Simulation summary

r2SCAN meta-GGA predicts that the Sr-Ag compound SrAg (#62) has a cell volume of 252.6 Å³ and a number of formula units Z of 4. r²SCAN+U gives PbNiPdF6 (P21) a cell volume (Z = 2) of 268.4 Å³. HSE06 hybrid DFT gives Pb5ZnSTe5 (P3m1) a cell volume (Z = 1) of 492.2 Å³. r2SCAN meta-GGA predicts that LiPt2In2Sn (P63/mmc) has a cell volume (Z = 2) of 224.0 Å³. GGA-PBE gives BeAlVO4 (C2/m) a cell volume of 250.3 Å³ and a number of formula units Z of 4. GGA-PBE gives TaW2 (Fmmm) a cell volume (12 atoms) of 200.7 Å³. Stillinger-Weber (force field) gives wurtzite GaN (P63mc) a cell volume of 45.93 Å³ and a number of atoms in the cell of 4. PET-OMAD-S (machine-learned potential) predicts that Si7C5 (P31m) has a cell volume of 139.7 Å³ and a number of formula units Z of 1. r2SCAN meta-GGA gives the V-Ta compound V8Ta (#139) a cell volume (Z = 2) of 249.9 Å³. r2SCAN meta-GGA gives CaAlGeN3 (#9) a cell volume of 300.0 Å³ and a number of formula units Z of 4. r2SCAN meta-GGA predicts that Ag2RuF6 (C2/m) has a cell volume of 264.8 Å³ and a number of formula units Z of 2. r2SCAN meta-GGA gives copper rhodium ruthenium oxide (CuRhRuO4) (#74) a cell volume (28 atoms) of 308.3 Å³. r2SCAN meta-GGA gives ordered Mg0.2Cd0.8S0.4Te0.6 (#160) a cell volume (hexagonal axes) of 920.9 Å³ and a number of atoms in the cell of 30. r²SCAN+rVV10 gives MgGa2SnAs4 (I-42m) a cell volume of 397.4 Å³ and a number of formula units Z of 2. GGA-PBEsol predicts that TaTiMn (Imma) has a cell volume (12 atoms) of 174.2 Å³ and a volume per atom of 14.52 Å³. r2SCAN meta-GGA predicts that tetragonal perovskite SrSnO3 has a cell volume of 265.0 Å³ and a number of atoms in the cell of 20. LAK gives face-centered cubic W a cell volume (4 atoms) of 67.24 Å³ and a volume per atom of 16.81 Å³. r2SCAN meta-GGA predicts that yttrium iridium oxide (Y2IrO6) (#19) has a cell volume (Z = 4) of 483.5 Å³ and a volume per atom of 13.43 Å³. PET-OMat-S (machine-learned potential) gives silver aluminum sulfide (AgAlS2) (#194) a cell volume (8 atoms) of 160.9 Å³. r²SCAN+rVV10 gives Rb4HgAs2 (R-3m) a cell volume (hexagonal axes) of 872.3 Å³ and a number of formula units Z of 3. SevenNet-0 (machine-learned potential) predicts that titanium palladium silicide (TiPd3Si8) (#221) has a cell volume (Z = 1) of 201.2 Å³. GGA-PBEsol gives the Hf-Ag compound HfAg (#129) a cell volume (4 atoms) of 74.96 Å³ and a volume per atom of 18.74 Å³. r2SCAN meta-GGA predicts that gallium aluminum arsenide (Ga7AlAs8) (#216) has a cell volume of 1457 Å³ and a number of formula units Z of 4. r2SCAN meta-GGA gives Mg3GeO5 (#12) a cell volume (Z = 8) of 740.2 Å³. PET-MAD-S 1.6 (machine-learned potential) gives PbSi4C5 (I-4) a cell volume of 233.2 Å³ and a number of atoms in the cell of 20. r2SCAN meta-GGA predicts that the Ca-Pd-Au-Bi compound CaPd2AuBi (#129) has a cell volume (Z = 2) of 219.1 Å³ and a volume per atom of 21.91 Å³. r²SCAN+rVV10 gives gallium antimonide (GaSb) (#55) a cell volume (Z = 8) of 465.4 Å³. GGA-PBE gives Pb3C2Sn (#20) a cell volume of 599.3 Å³ and a number of formula units Z of 4. GGA-PBEsol gives the Lu-Hf-Pd compound LuHfPd2 (#6) a cell volume (Z = 1) of 76.04 Å³. DFT-LDA predicts that the Hf-Ga compound Hf3Ga2 (#127) has a cell volume (10 atoms) of 181.1 Å³ and a volume per atom of 18.11 Å³. SevenNet-0 (machine-learned potential) predicts that barium tantalum tin oxide (Ba2TaSnO6) (#225) has a cell volume of 616.2 Å³ and a number of formula units Z of 4. PBEsol+D3(BJ) gives Rb2Li2CaZnSe4 (#21) a cell volume of 500.7 Å³ and a number of atoms in the cell of 20.